{"compound": "MgBe₂Te₃", "space_group": "Cc", "system": "Te-site vacancy (VTe), site 4a at 0.36 0.23 0.63", "method": "r2SCAN+rVV10 with HSE06 band edges", "remark": "further charges may be stable", "E(+1/+2) - E_VBM [eV]": 1.22, "E_CBM - E(+1/+2) [eV]": 1.54, "E(0/+1) - E_VBM [eV]": 1.35, "E_CBM - E(0/+1) [eV]": 1.41, "E(−1/0) - E_VBM [eV]": 2.38, "E_CBM - E(−1/0) [eV]": 0.38}
{"compound": "Ag₁₄AuSn", "space_group": "Amm2", "method": "r2SCAN", "Fermi-level density of states [per eV per atom]": 0.31}
{"compound": "Li₆WO₆", "space_group": "R-3", "method": "r2SCAN", "electric field gradient Vzz at Li [×10²¹ V/m²]": -0.122, "EFG asymmetry (Li)": 0.90, "abs(CQ) for Li [MHz]": 0.118, "highest NQR transition frequency for Li [MHz]": 0.066, "electric field gradient Vzz at W [×10²¹ V/m²]": 2.67, "EFG asymmetry (W)": 0.00}
{"compound": "ZnBeO₂", "space_group": "I-42d", "system": "at 300 K", "method": "r2SCAN", "κ_lat [W/m-K]": 27, "phonon thermal conductivity of the isotopically pure crystal [W/m-K]": 28, "κ_lat (grain size 100 nm) [W/m-K]": 11, "lattice thermal diffusivity [mm²/s]": 8.7, "volumetric heat capacity at constant volume [MJ/(m³ K)]": 3.06, "anharmonic phonon line width in % of frequency (heat-capacity-weighted average)": 0.89}
{"compound": "Zn₂MnWO₆", "space_group": "P2₁/c", "method": "r2SCAN+U shifted to the HSE06 gap", "theoretical E_onset − Eg [eV]": 0.07, "direct-transition absorption onset at α = 10 × 10⁴ cm⁻¹ [eV]": 3.24, "α_dir(589 nm) [per μm]": 0.00, "limiting efficiency of a 0.5-micrometre-thick solar cell based on the direct absorption spectrum [%]": 8.6}
{"compound": "ordered SiTe₀.₅S₁.₅", "space_group": "Cm", "method": "optPBE-vdW", "theoretical VBM–CBM gap [eV]": 1.79}
{"compound": "HfTiW", "space_group": "Imma", "method": "PBEsol", "N(E) within ~0.2 eV of EF [states/eV per atom]": 1.534, "arithmetic mean of the Voigt and Reuss shear moduli [GPa]": 37.49, "modulus of elasticity (Hill average) [GPa]": 104.6, "direction-averaged ωp [eV]": 3.491, "ρ0λ averaged over transport directions [10⁻¹⁶ Ω m²]": 10.77, "Poisson's ratio νH in the Hill approximation": 0.395}
{"compound": "Fr₂KMoCl₆", "space_group": "Fm-3m", "method": "r2SCAN+U+rVV10", "average molybdenum spin moment with its induced spin polarisation included [μB]": 3}
{"compound": "MgTaRh₂", "space_group": "P4/mmm", "method": "PBEsol", "theoretical density [g cm⁻³]": 11.09, "mean nearest-neighbour (NN) spacing [Å]": 2.697, "cell length a [Å]": 3.057, "lattice constant c [Å]": 6.587, "⟨d⟩ from the Rh site to its 14 NNs [Å]": 2.897}
{"compound": "Y₃ThP₄", "space_group": "Cmmm", "method": "r2SCAN", "Fermi-level density of states [per eV per atom]": 0.21}
{"compound": "LuIr₄Au", "space_group": "F-43m", "system": "on the lattice of LuNi4Au", "method": "r2SCAN", "softest optical mode frequency at q = 0 (negative if unstable) [cm⁻¹]": -101.7}
{"compound": "La2TeS2", "space_group": "P-3m1", "system": "holes", "method": "HSE06 + spin-orbit coupling", "thermopower S with 1e+18 carriers/cm³ at 600 K [uV/K]": 618, "thermopower S with 1e+19 carriers/cm³ at 600 K [uV/K]": 422, "thermopower S with 1e+20 carriers/cm³ at 600 K [uV/K]": 245, "thermopower S with 1e+21 carriers/cm³ at 600 K [uV/K]": 107}